First-principles data

At the r2SCAN with HSE06 band edges level, F on O's site in AgNO3 [R3c] shows a number of unpaired electrons in the +1 charge state of 0.00, a number of unpaired electrons in the 0 charge state of 1 and a number of unpaired electrons in the -1 charge state of 0.00. At the r2SCAN with HSE06 band edges level, a beryllium substitutional on carbon in 4H-CSi [P6₃mc] (on the 2a site, fractional coordinates 0, 0, 0.19) (remark: further charges may be stable) shows a number of unpaired electrons in the +4 charge state of 0.00, a number of unpaired electrons in the +3 charge state of 1, a number of unpaired electrons in the +2 charge state of 0.00, a number of unpaired electrons in the 0 charge state of 2, a number of unpaired electrons in the -1 charge state of 1 and a number of unpaired electrons in the -2 charge state of 0.00.